[DFT-PBE] rhombohedral Li₈SnB [R-3m]: cell volume (hexagonal axes) = 1001 Å³, number of atoms in the cell = 60, volume per atom = 16.69 Å³
[r²SCAN+rVV10] monoclinic SrPb₃GeSe₅ [Cm]: cell volume = 561.8 Å³, number of atoms in the cell = 20
[HISS] tetragonal Ta₄N₃ [I4/mmm]: cell volume = 162.0 Å³, number of formula units Z = 2, volume per atom = 11.57 Å³
[DFT-HSE06] tetragonal La₂RuSe [P4/mmm]: cell volume (Z = 1) = 107.0 Å³
[DFT-PBEsol] tetragonal Ba₂CoNiTe₄ [P4mm]: cell volume (Z = 1) = 223.0 Å³
[vdW-DF2] PdCuSc2 [Fm-3m]: cell volume (16 atoms) = 300.9 Å³
[PET-OMat-S (machine-learned potential)] tetragonal TaRhW₂ [P4/mmm]: cell volume = 65.06 Å³, number of formula units Z = 1, volume per atom = 16.26 Å³
[PET-OMAD-S (machine-learned potential)] tetragonal lead iodide (PbI₂) [P4₂/mnm]: cell volume = 269.1 Å³, number of atoms in the cell = 6
[DFT-r2SCAN] trigonal ZrTi₃N₂S₂ [P3m1]: cell volume = 102.9 Å³, number of atoms in the cell = 8
[optB88-vdW] orthorhombic TaNb₂N₃ [Immm]: cell volume = 129.9 Å³, number of atoms in the cell = 12
[r²SCAN+rVV10] tetragonal Sc₃Zr₂N₅ [I4/mmm]: cell volume = 231.2 Å³, number of formula units Z = 2, volume per atom = 11.56 Å³
[r²SCAN+U] Ba3Co3O8 [P21/m]: cell volume (28 atoms) = 392.8 Å³
[DFT-r2SCAN] orthorhombic K₂Ga₂GeAs₄ [Ibam]: cell volume (Z = 4) = 964.1 Å³
[DFT-r2SCAN] ScBC [P63/mmc]: cell volume = 53.58 Å³, number of atoms in the cell = 6
[DFT-r2SCAN] LaGa3Al [I4mm]: cell volume = 207.0 Å³, number of atoms in the cell = 10
[DFT-r2SCAN] trigonal MgNdNi₂P₂ [P-3m1] (remark: doubtful: it relaxed to a cell whose proportions differ from the given one's by over 8%): cell volume (6 atoms) = 96.41 Å³, volume per atom = 16.07 Å³